| Formula | Space group | Method | Result |
|---|---|---|---|
| In3GaAs3Bi | Amm2 | LDA | unit cell volume 454.2 Å³; number of atoms in the cell 16 |
| SrCu2 intermetallic | P6/mmm | PBE | unit cell volume (Z = 1) 67.77 Å³; volume per atom 22.59 Å³ |
| AgMn3CrSe5 | R3m | r2SCAN | unit cell volume (hexagonal axes, 30 atoms) 703.5 Å³; volume per atom 23.45 Å³ |
| barium yttrium silver telluride BaYAgTe3 | Cmcm | LDA | unit cell volume 718.7 Å³; number of atoms in the cell 24 |
| CdZn3O4 | Amm2 | SevenNet-l3i5 (machine-learned potential) | unit cell volume 225.9 Å³; number of formula units Z 2 |
| hafnium platinum silicide HfPtSi | F-43m | PBEsol | unit cell volume 221.4 Å³; number of atoms in the cell 12 |
| MoS | P63/m | r2SCAN+rVV10 | unit cell volume 244.2 Å³; number of atoms in the cell 12; volume per atom 20.35 Å³ |
| barium magnesium silicide Ba3Mg4Si4 | Immm | r2SCAN | unit cell volume (Z = 2) 571.8 Å³ |
| In3GaSbAs3 | R3m | r2SCAN | unit cell volume (hexagonal axes) 686.2 Å³; number of atoms in the cell 24 |
| AgNaGeBr4 | Imma | r2SCAN+rVV10 | unit cell volume (28 atoms) 808.1 Å³ |
| Ti3FePt12 intermetallic | P4/mmm | r2SCAN | unit cell volume (16 atoms) 239.4 Å³ |
| cesium gold oxide CsAuO | I4/mmm | r2SCAN | unit cell volume (Z = 8) 648.2 Å³; volume per atom 27.01 Å³ |
| Ge2S3Se | Pm | LDA | unit cell volume 116.1 Å³; number of formula units Z 1 |
| yttrium hafnium tantalum oxide YHf2TaO8 | I-4m2 | PBEsol | unit cell volume 321.6 Å³; number of atoms in the cell 24 |
| YFeWO6 | Pna21 | r2SCAN+U | unit cell volume (36 atoms) 418.0 Å³; volume per atom 11.61 Å³ |
| ruthenium zinc phosphide Ru2ZnP | P4/mmm | rev-vdW-DF2 | unit cell volume (Z = 1) 51.82 Å³ |
| GaK2BSe4 | Ama2 | PET-MAD-S 1.6 (machine-learned potential) | unit cell volume (32 atoms) 895.9 Å³ |
| yttrium silver nickel oxide Y2AgNiO5 | P3 | r2SCAN+U | unit cell volume (72 atoms) 958.3 Å³ |
| gallium scandium nitride GaScN2 | P-3m1 | r2SCAN+D3(BJ) | unit cell volume 97.07 Å³; number of formula units Z 2 |
| magnesium gallium selenide (MgGa2Se4) | I-4 | PBEsol | unit cell volume (Z = 2) 349.3 Å³ |
| InAl2B3N6 | P31m | LDA | unit cell volume (Z = 1) 104.0 Å³; volume per atom 8.669 Å³ |
| InGeO2 | R-3m | r2SCAN | unit cell volume (hexagonal axes) 174.6 Å³; number of atoms in the cell 12 |
| scandium aluminum silicide ScAlSi | I4/mmm | LDA | unit cell volume 196.7 Å³; number of atoms in the cell 12 |
| niobium chromium nitride Nb2Cr3N5 | P-6m2 | r2SCAN | unit cell volume 92.48 Å³; number of atoms in the cell 10; volume per atom 9.248 Å³ |
| Gd2MgCrO6 | P-1 | r2SCAN+U | unit cell volume 111.7 Å³; number of atoms in the cell 10 |
| magnesium cadmium zinc sulfide MgCd2ZnS4 | R3m | PBEsol | unit cell volume (hexagonal axes) 545.8 Å³; number of formula units Z 3 |
| Sc3Se2S2 | C2/m | r2SCAN+rVV10 | unit cell volume (14 atoms) 294.0 Å³ |
| SnSi2CGe2 | Cm | PBE | unit cell volume (Z = 2) 232.4 Å³; volume per atom 19.37 Å³ |
| L12 NiFe3 | - | PBEsol | unit cell volume (Z = 1) 43.47 Å³ |
| Li2PbZnO4 | I-42m | r2SCAN+rVV10 | unit cell volume (Z = 2) 191.5 Å³ |
| ZrAgSn intermetallic | I4mm | HISS | unit cell volume (Z = 2) 125.6 Å³ |
| germanium monotelluride (GeTe) | F-43m | PET-OMat-S (machine-learned potential) | unit cell volume (8 atoms) 311.4 Å³ |